Zn$_{2}$Ga$_{4}$O$_{7}$F (R3m) by r2SCAN meta-GGA -> conventional cell volume (hexagonal axes) 457.4 Å³, number of formula units Z 3
InGaAlP$_{3}$ (Imm2) by DFT-LDA -> conventional cell volume (Z = 2) 260.1 Å³, volume per atom 21.68 Å³
Rb$_{2}$Sr$_{2}$W$_{3}$O$_{12}$ (R$\bar{3}$m) by r2SCAN meta-GGA -> conventional cell volume (hexagonal axes) 811.1 Å³, number of formula units Z 3
AgTl$_{2}$AlF$_{6}$ (Fm$\bar{3}$m) by r2SCAN meta-GGA -> conventional cell volume (Z = 4) 611.1 Å³, volume per atom 15.28 Å³
MgLaNi$_{2}$As$_{2}$ (P$\bar{3}$m1) by BLYP -> conventional cell volume 113.8 Å³, number of formula units Z 1, volume per atom 18.97 Å³
BaSrPd2P2 (P-3m1) by DFT (PBEsol) -> conventional cell volume 134.7 Å³, number of formula units Z 1
Pb$_{4}$Al$_{2}$O$_{7}$ (P$\bar{3}$m1) by r2SCAN meta-GGA -> conventional cell volume (Z = 1) 206.4 Å³
Cu3Au-type TiIr$_{3}$ by DFT-LDA -> conventional cell volume 55.76 Å³, number of formula units Z 1
Ba2FeTaO6 (Fm-3m) by CHGNet 0.3.0 (machine-learned potential) -> conventional cell volume (40 atoms) 551.2 Å³
Y2GaSn (Amm2) by r2SCAN meta-GGA -> conventional cell volume 205.8 Å³, number of atoms in the cell 8
ilmenite-type lithium metaarsenate (R$\bar{3}$) by MACE-MPA-0 (machine-learned potential) -> conventional cell volume (hexagonal axes, 30 atoms) 303.5 Å³
Hf$_{2}$RuRh (Fm$\bar{3}$m) by SCAN -> conventional cell volume (16 atoms) 265.1 Å³
MoCoGe (Pnma) by SevenNet-l3i5 (machine-learned potential) -> conventional cell volume (Z = 4) 162.0 Å³
CsKLa2O4 (Pm) by r2SCAN meta-GGA -> conventional cell volume 161.8 Å³, number of atoms in the cell 8
Mo$_{2}$Al (I4/mcm) by PET-MAD-S 1.6 (machine-learned potential) -> conventional cell volume 183.2 Å³, number of atoms in the cell 12
ZrTi$_{2}$B$_{2}$ (I4/mmm) by TM -> conventional cell volume (Z = 2) 127.5 Å³, volume per atom 12.75 Å³
Hf$_{3}$TaAu$_{8}$ (Immm) by r2SCAN meta-GGA -> conventional cell volume (Z = 2) 430.6 Å³, volume per atom 17.94 Å³
Pb$_{2}$SnZrO$_{6}$ (Fm$\bar{3}$m) by MACE-MPA-0 (machine-learned potential) -> conventional cell volume (Z = 4) 576.9 Å³
HfZr2S6 (P-31m) by r2SCAN+D3(BJ) -> conventional cell volume (9 atoms) 202.7 Å³
KO2 (Cmce) by HSE06+D3 -> conventional cell volume (Z = 4) 214.4 Å³
NbRuIr (P6$_{3}$/mmc) by MS-PBEl -> conventional cell volume 91.17 Å³, number of atoms in the cell 6
RhCu (Pmmn) by DFT (PBEsol) -> conventional cell volume (4 atoms) 50.51 Å³
Ti$_{3}$Pt$_{3}$Ge$_{2}$C (I$\bar{4}$m2) by DFT (PBEsol) -> conventional cell volume (Z = 2) 291.6 Å³
SnO$_{2}$ (tin dioxide) (P3$_{2}$21) by r2SCAN meta-GGA -> conventional cell volume (9 atoms) 150.3 Å³, volume per atom 16.70 Å³
BeIBr (Pmm2) by r2SCAN+rVV10 -> conventional cell volume 83.34 Å³, number of atoms in the cell 3
CrMnSe2 (P-3m1) by PET-OMat-S (machine-learned potential) (remark: not the ground state) -> conventional cell volume 75.46 Å³, number of formula units Z 1, volume per atom 18.87 Å³
Sc$_{3}$AsS$_{2}$ (P$\bar{3}$m1) by r2SCAN meta-GGA -> conventional cell volume (6 atoms) 111.7 Å³, volume per atom 18.62 Å³
hexagonal close-packed aluminum by r2SCAN meta-GGA -> conventional cell volume 32.02 Å³, number of atoms in the cell 2, volume per atom 16.01 Å³
Ag$_{8}$Al$_{3}$Ga (Cm) by PET-MAD-S 1.6 (machine-learned potential) -> conventional cell volume 399.7 Å³, number of atoms in the cell 24, volume per atom 16.65 Å³
SbTeS$_{3}$ (P2$_{1}$/m) by r2SCAN+rVV10 -> conventional cell volume (10 atoms) 267.8 Å³, volume per atom 26.78 Å³
SiGe (P$\bar{6}$m2) by r2SCAN meta-GGA -> conventional cell volume 257.5 Å³, number of formula units Z 6
Fe (iron) (Fm$\bar{3}$m) by DFT (PBEsol) (remark: doubtful) -> conventional cell volume (4 atoms) 39.43 Å³